DFT results

Within r2SCAN, cubic CoEuLaH6 (F-43m, no. 216) is found to have a heat of formation of -0.60 eV atom⁻¹.
trigonal PtCo2TiSi5 (P3m1, no. 156) was studied in MS-PBEl (remark: doubtful: it includes the strain energy of another functional's geometry), where its heat of formation equals -0.49 eV atom⁻¹.
Within LDA, orthorhombic Pb3SeTe2 (Immm, no. 71) is found to have a heat of formation of -0.42 eV atom⁻¹.
Within r2SCAN+rVV10, cubic MgBi2S4 (Fd-3m, no. 227) is found to have a heat of formation of -0.75 eV atom⁻¹.
Within r2SCAN, rhombohedral Ag2Pd5 (R-3m, no. 166) is found to have a heat of formation of 0.03 eV atom⁻¹.
Within PBEsol, tetragonal AlCuMg (I4mm, no. 107) is found to have a heat of formation of -0.09 eV atom⁻¹.
Within r2SCAN, InAu2ZnAl (P3m1) is found to have a heat of formation of -0.25 eV atom⁻¹.
Within RPBE, scheelite LuLiF4 is found to have a heat of formation of -3.57 eV atom⁻¹.
tetragonal V2SrAs2 (I4/mmm, no. 139) was studied in r2SCAN, where its heat of formation equals -0.85 eV atom⁻¹.
Within r2SCAN, AgScW2O8 (C2/c) is found to have a heat of formation of -2.41 eV atom⁻¹.
Within HSE06, CdGeTeO6 (P312) is found to have a heat of formation of -1.31 eV atom⁻¹.
Within RPA@r2SCAN, Hf2VB6 (P6/mmm) is found to have a heat of formation of -0.86 eV atom⁻¹.
Within r2SCAN, triclinic Sn5In36CuNi17Na (P1, no. 1) is found to have a heat of formation of -0.16 eV atom⁻¹.
LaCm2N3 (C2/m) was studied in r2SCAN, where its heat of formation equals -1.54 eV atom⁻¹.
tetragonal Ru2BaSiP (I4mm, no. 107) was studied in PBEsol, where its heat of formation equals -0.80 eV atom⁻¹.
Within r2SCAN, monoclinic SbP2O6F (C2/c, no. 15) is found to have a heat of formation of -2.13 eV atom⁻¹.